We ran r2SCAN on SrPtAl (space group Pnma) and found that its energy above hull is 56 meV/atom, its cohesive energy is 4.58 eV/atom, its states at Fermi level is 0.48 per eV per atom, its unenhanced Sommerfeld coefficient is 3.39 mJ/(mol K²), its density is 7.54 g/cm³ and its formation energy with spin-orbit coupling is -0.868 eV/atom.
We ran r2SCAN on Ru2CeCP (space group Cmcm, No. 63) and found that its energy above hull is 0.0 meV/atom, its cohesive energy is 6.25 eV/atom, its states at Fermi level is 0.42 per eV per atom, its unenhanced Sommerfeld coefficient is 4.95 mJ/(mol K²) and its density is 8.47 g/cm³.
When RhLaGeSi2 (space group I4mm, No. 107) is calculated with r2SCAN, the energy above hull is 0.0 meV/atom, the cohesive energy is 5.36 eV/atom, the states at Fermi level is 0.33 per eV per atom, the unenhanced Sommerfeld coefficient is 3.90 mJ/(mol K²) and the density is 6.60 g/cm³.
We ran r2SCAN on Sc2ZrFe (space group Cmcm) and found that its energy above hull is 96 meV/atom, its cohesive energy is 4.59 eV/atom, its states at Fermi level is 0.75 per eV per atom, its unenhanced Sommerfeld coefficient is 7.08 mJ/(mol K²) and its density is 4.79 g/cm³.
We ran r2SCAN on Zn4Ag4Ca3 (space group C2/m, No. 12) and found that its energy above hull is 47 meV/atom, its cohesive energy is 2.38 eV/atom, its states at Fermi level is 0.46 per eV per atom, its unenhanced Sommerfeld coefficient is 11.9 mJ/(mol K²) and its density is 5.68 g/cm³.
When IrNiMg2O6 (space group P2_1/c, No. 14) is calculated with r²SCAN+U, the energy above hull is 61 meV/atom, the states at Fermi level is 0.01 per eV per atom, the unenhanced Sommerfeld coefficient is 0.2 mJ/(mol K²), the density is 6.61 g/cm³ and the formation energy with spin-orbit coupling is -1.778 eV/atom.
When ZnFeZr2 (space group P4/mmm, No. 123) is calculated with r2SCAN, the energy above hull is 52 meV/atom, the cohesive energy is 4.56 eV/atom, the states at Fermi level is 0.72 per eV per atom, the unenhanced Sommerfeld coefficient is 6.76 mJ/(mol K²) and the density is 7.16 g/cm³.
We ran r2SCAN on Zn4AgPd3La2 (space group P-4m2, No. 115) and found that its energy above hull is 42 meV/atom, its cohesive energy is 3.46 eV/atom, its states at Fermi level is 0.51 per eV per atom, its unenhanced Sommerfeld coefficient is 11.9 mJ/(mol K²) and its density is 8.16 g/cm³.
We ran r2SCAN on Ti2SiSb3 (space group P-4m2, No. 115) and found that its energy above hull is 84 meV/atom, its cohesive energy is 4.00 eV/atom, its states at Fermi level is 0.35 per eV per atom, its unenhanced Sommerfeld coefficient is 5.04 mJ/(mol K²), its density is 6.82 g/cm³ and its formation energy with spin-orbit coupling is -0.388 eV/atom.
We ran r2SCAN on CoZrGe (space group Pnma, No. 62) and found that its energy above hull is 0.0 meV/atom, its cohesive energy is 5.45 eV/atom, its states at Fermi level is 0.64 per eV per atom, its unenhanced Sommerfeld coefficient is 4.50 mJ/(mol K²) and its density is 7.90 g/cm³.
We ran r2SCAN on Ba3PdTe2O9 (space group P-3m1) and found that its energy above hull is 94 meV/atom, its cohesive energy is 4.61 eV/atom, its states at Fermi level is 0.03 per eV per atom, its unenhanced Sommerfeld coefficient is 1.1 mJ/(mol K²), its density is 6.86 g/cm³ and its formation energy with spin-orbit coupling is -1.910 eV/atom.
When PtYbH4 (space group Cmcm, No. 63) is calculated with r2SCAN, the energy above hull is 35 meV/atom, the cohesive energy is 3.37 eV/atom, the states at Fermi level is 0.30 per eV per atom, the unenhanced Sommerfeld coefficient is 4.26 mJ/(mol K²), the density is 10.76 g/cm³ and the formation energy with spin-orbit coupling is -0.522 eV/atom.